First-principles data

Within MACE-MPA-0 (machine-learned potential), Ag2AuSb3 (Fmm2, No. 42) is found to have a conventional cell volume (Z = 4) of 563.0 Å³.
Within r²SCAN+rVV10, Pb2ZrO5 (P21/c) is found to have a unit cell volume (64 atoms) of 906.2 Å³ and a volume per atom of 14.16 Å³.
TiSrO3 (Imma, No. 74) was studied in rigid-ion Morse (force field) (remark: doubtful), where its cell volume equals 241.4 Å³ and its number of atoms in the cell equals 20.
BeSb2 (C2221) was studied in r2SCAN, where its volume of the unit cell equals 340.2 Å³, its number of atoms in the cell equals 12 and its volume per atom equals 28.35 Å³.
CuNa2P (Cmcm, No. 63) was studied in r2SCAN, where its unit-cell volume (16 atoms) equals 310.2 Å³.
Tl3In3Ga2C6 (Pm) was studied in r2SCAN, where its unit cell volume equals 239.8 Å³, its number of formula units Z equals 1 and its volume per atom equals 17.13 Å³.
Within r2SCAN, Ir6TeS3 (R3, No. 146) is found to have a unit cell volume (hexagonal axes) of 510.1 Å³, a number of atoms in the cell of 30 and a volume per atom of 17.00 Å³.
BaSrCa2O2Se2 (P3m1) was studied in r2SCAN, where its cell volume equals 210.3 Å³ and its number of formula units Z equals 1.